[DFT (r2SCAN)] radium oxide (Fm-3m): cell volume V = 188.3 Å³, number of formula units Z = 4
[DFT-PBE] IrAg3 (Pnnm): cell volume V (8 atoms) = 134.0 Å³
[DFT (r2SCAN)] NaLiPb2Te3 (R3m): cell volume V (hexagonal axes, Z = 3) = 688.2 Å³
[hybrid DFT (HSE06)] Zn3Ag (Cmmm): cell volume V (8 atoms) = 124.0 Å³
[DFT-PBE] Tl2BaF4 (I4/mmm): cell volume V = 343.6 Å³, number of atoms in the cell = 14
[MS2] L12 Pt3Sn: cell volume V (4 atoms) = 63.60 Å³
[DFT-PBEsol] SrIrZnSn (R3m): cell volume V (hexagonal axes) = 282.1 Å³, number of formula units Z = 3, volume per atom = 23.51 Å³
[PET-OMAD-S (machine-learned potential)] AuGa3 (Fm-3m): cell volume V = 278.3 Å³, number of formula units Z = 4, volume per atom = 17.40 Å³
[r2SCAN+rVV10] CsSmMnSe3 (Cmcm): cell volume V = 744.7 Å³, number of formula units Z = 4, volume per atom = 31.03 Å³
[MACE-MPA-0 (machine-learned potential)] Ba4NiBiO8 (Cmmm): cell volume V = 476.1 Å³, number of atoms in the cell = 28, volume per atom = 17.00 Å³
[hybrid DFT (HSE06)] KBaHgBi (F-43m): cell volume V = 601.8 Å³, number of atoms in the cell = 16
[DFT-PBEsol] InBN2 (P3m1): cell volume V (4 atoms) = 41.60 Å³